orthorhombic Mn2PtAg (F222, orthorhombic) / SOGGA11 (remark: another spin order may be lower) / total spin moment 8.29 μB per formula unit